Computed values

scandium aluminate (ScAlO3) (R-3), (0001) surface plane
functional: r2SCAN meta-GGA
remark: on (0001), C next to Sc, H to O
activation barrier E_a for CH4(ads) dissociation calculated with the r2SCAN functional: 1.16 eV
CH4 dissociated-state energy with the fragments next to each other (r2SCAN meta-GGA): 0.68 eV